Simulation summary

Compound & Space group & Method & Result \\
\hline
orthorhombic InSr2Te5Y & Cmc21, orthorhombic & r2SCAN+rVV10 & elastic tensor component C44 16.8 GPa; elastic tensor component C55 27.0 GPa; elastic tensor component C66 17.7 GPa \\
Sc6MnP2 & P-62m & r2SCAN meta-GGA & elastic tensor component C11 155 GPa; elastic tensor component C12 50.6 GPa; elastic tensor component C13 51.4 GPa; elastic tensor component C33 104 GPa; elastic tensor component C44 64.5 GPa \\